Simulation summary

## Pt6Cu2In (space group P42/mnm)
r2SCAN meta-GGA results
unscreened plasma energy of free electrons: 3.80 eV
least unscreened plasma energy over polarisations: 3.74 eV
plasmonic quality −ε1/ε2 at 633 nm: 0.57
sunlight absorbed by an opaque piece: 30 %
daylight through a 10 nm film: 20 %
width of hyperbolic range: 0.00 eV

## Cu$_{2}$NiSr (space group R$\bar{3}$m)
r2SCAN meta-GGA results
unscreened plasma energy of free electrons: 4.83 eV
least unscreened plasma energy over polarisations: 3.03 eV
lowest plasmon: 6.77 eV
plasmonic quality −ε1/ε2 at 633 nm: 0.29
sunlight absorbed by an opaque piece: 42 %
daylight through a 10 nm film: 34 %

## NiAl6 (space group Cmcm)
r2SCAN meta-GGA results
unscreened plasma energy of free electrons: 6.21 eV
least unscreened plasma energy over polarisations: 5.26 eV
lowest plasmon: 16.77 eV
plasmonic quality −ε1/ε2 at 633 nm: 1.2
sunlight absorbed by an opaque piece: 18 %
daylight through a 10 nm film: 13 %

## AlAu$_{4}$Si$_{3}$Y$_{2}$ (space group P$\bar{4}$m2)
r2SCAN meta-GGA results
unscreened plasma energy of free electrons: 4.02 eV
least unscreened plasma energy over polarisations: 3.00 eV
lowest plasmon: 14.99 eV
sunlight absorbed by an opaque piece: 47 %
daylight through a 10 nm film: 23 %
width of hyperbolic range: 0.00 eV

## Pt$_{2}$ReRh$_{2}$ (space group I4/mmm)
r2SCAN meta-GGA results
unscreened plasma energy of free electrons: 7.27 eV
least unscreened plasma energy over polarisations: 4.46 eV
plasmonic quality −ε1/ε2 at 633 nm: 0.59
sunlight absorbed by an opaque piece: 23 %
daylight through a 10 nm film: 11 %
width of hyperbolic range: 0.00 eV

## Al$_{2}$PdPtZr$_{2}$ (space group P$\bar{6}$m2)
r2SCAN meta-GGA results
unscreened plasma energy of free electrons: 5.17 eV
least unscreened plasma energy over polarisations: 3.44 eV
lowest plasmon: 16.18 eV
plasmonic quality −ε1/ε2 at 633 nm: 0.22
sunlight absorbed by an opaque piece: 40 %
daylight through a 10 nm film: 28 %

## Cr$_{3}$P (space group Pm$\bar{3}$n)
r2SCAN meta-GGA results
unscreened plasma energy of free electrons: 5.49 eV
lowest plasmon: 22.94 eV
sunlight absorbed by an opaque piece: 36 %
daylight through a 10 nm film: 10 %
mean interband ε2 from 800 to 2500 nm: 39

## LaSn$_{7}$Y$_{2}$ (space group Cmmm)
r2SCAN meta-GGA results
unscreened plasma energy of free electrons: 4.29 eV
least unscreened plasma energy over polarisations: 3.18 eV
lowest plasmon: 13.83 eV
plasmonic quality −ε1/ε2 at 633 nm: 0.42
sunlight absorbed by an opaque piece: 31 %
daylight through a 10 nm film: 18 %

## AgAuCaSn (space group F$\bar{4}$3m)
r2SCAN meta-GGA results
unscreened plasma energy of free electrons: 5.60 eV
lowest plasmon: 11.60 eV
plasmonic quality −ε1/ε2 at 633 nm: 1.4
sunlight absorbed by an opaque piece: 30 %
daylight through a 10 nm film: 30 %
mean interband ε2 from 800 to 2500 nm: 28

## BiO$_{8}$Si$_{2}$Zr (space group I$\bar{4}$m2)
r2SCAN meta-GGA results
unscreened plasma energy of free electrons: 2.37 eV
least unscreened plasma energy over polarisations: 0.29 eV
lowest plasmon: 1.28 eV
interband onset: 1.75 eV
width of clear window above plasmon: 0.47 eV
sunlight absorbed by an opaque piece: 76 %

## GaMg$_{2}$Zr (space group P4/mmm)
r2SCAN meta-GGA results
unscreened plasma energy of free electrons: 4.33 eV
least unscreened plasma energy over polarisations: 3.82 eV
lowest plasmon: 14.03 eV
sunlight absorbed by an opaque piece: 46 %
daylight through a 10 nm film: 29 %
width of hyperbolic range: 0.00 eV

## Al$_{4}$Ga$_{3}$SiSr$_{2}$ (space group P$\bar{4}$m2)
r2SCAN meta-GGA results
unscreened plasma energy of free electrons: 4.91 eV
least unscreened plasma energy over polarisations: 1.77 eV
lowest plasmon: 13.18 eV
sunlight absorbed by an opaque piece: 40 %
daylight through a 10 nm film: 14 %
width of hyperbolic range: 0.41 eV

## B$_{4}$FeSc (space group Pbam)
r2SCAN meta-GGA results
unscreened plasma energy of free electrons: 2.68 eV
least unscreened plasma energy over polarisations: 2.53 eV
lowest plasmon: 22.79 eV
sunlight absorbed by an opaque piece: 51 %
daylight through a 10 nm film: 29 %
width of hyperbolic range: 0.00 eV

## InIr$_{4}$Se$_{8}$ (space group F$\bar{4}$3m)
r2SCAN meta-GGA results
unscreened plasma energy of free electrons: 1.48 eV
lowest plasmon: 19.93 eV
sunlight absorbed by an opaque piece: 64 %
daylight through a 10 nm film: 38 %
mean interband ε2 from 800 to 2500 nm: 5.5

## Fe$_{4}$NiPt (space group Pmmm)
r2SCAN meta-GGA results
unscreened plasma energy of free electrons: 6.18 eV
least unscreened plasma energy over polarisations: 5.78 eV
plasmonic quality −ε1/ε2 at 633 nm: 0.11
sunlight absorbed by an opaque piece: 35 %
daylight through a 10 nm film: 20 %
width of hyperbolic range: 0.00 eV

## Pd$_{5}$SbZn (space group P4/mmm)
r2SCAN meta-GGA results
unscreened plasma energy of free electrons: 5.14 eV
least unscreened plasma energy over polarisations: 4.74 eV
plasmonic quality −ε1/ε2 at 633 nm: 0.31
sunlight absorbed by an opaque piece: 36 %
daylight through a 10 nm film: 20 %
width of hyperbolic range: 0.00 eV